DFT (r2SCAN) gives SrAgAl intermetallic (space group #62) a colour CIELAB (L*) of 83, a colour CIELAB (a*) of -3, a colour CIELAB (b*) of -2 and a colour CIELAB (C*) of 4.
r2SCAN+rVV10 predicts that Sc5PTe5 (space group #12) has a colour CIELAB (L*) of 66, a colour CIELAB (a*) of -4, a colour CIELAB (b*) of -2 and a colour CIELAB (C*) of 4.
DFT (r2SCAN) gives Ba2PdZn7 intermetallic (space group #115) a colour CIELAB (L*) of 84, a colour CIELAB (a*) of 2, a colour CIELAB (b*) of 4 and a colour CIELAB (C*) of 4.
DFT (r2SCAN) gives Mg2RhPd intermetallic (space group #123) a colour CIELAB (L*) of 82, a colour CIELAB (a*) of -1, a colour CIELAB (b*) of 6 and a colour CIELAB (C*) of 7.
DFT (r2SCAN) gives MnPd3 intermetallic (space group #225) a colour CIELAB (L*) of 82, a colour CIELAB (a*) of 1, a colour CIELAB (b*) of 1 and a colour CIELAB (C*) of 1.
r2SCAN+rVV10 gives zirconium telluride (Zr2Te3) (space group #15) a colour CIELAB (L*) of 67, a colour CIELAB (a*) of -2, a colour CIELAB (b*) of 1 and a colour CIELAB (C*) of 3.
DFT (r2SCAN) gives Ag5Ga7 intermetallic (space group #12) a colour CIELAB (L*) of 90, a colour CIELAB (a*) of 1, a colour CIELAB (b*) of 0.00 and a colour CIELAB (C*) of 1.
DFT (r2SCAN) gives SrTaRh2 intermetallic (space group #123) a colour CIELAB (L*) of 74, a colour CIELAB (a*) of -1, a colour CIELAB (b*) of 0.00 and a colour CIELAB (C*) of 1.
DFT (r2SCAN) gives Pt8B2P (space group #12) a colour CIELAB (L*) of 79, a colour CIELAB (a*) of -1, a colour CIELAB (b*) of 0.00 and a colour CIELAB (C*) of 1.
DFT (r2SCAN) gives Hf2IrGa2 intermetallic (space group #128) a colour CIELAB (L*) of 76, a colour CIELAB (a*) of 3, a colour CIELAB (b*) of 2 and a colour CIELAB (C*) of 4.
DFT (r2SCAN) gives W3Si4 (space group I4/mmm) a colour CIELAB (L*) of 76, a colour CIELAB (a*) of 1, a colour CIELAB (b*) of 3 and a colour CIELAB (C*) of 3.
DFT (r2SCAN) gives Ca4GeSb (space group P4/mmm) a colour CIELAB (L*) of 62, a colour CIELAB (a*) of -3, a colour CIELAB (b*) of -4 and a colour CIELAB (C*) of 5.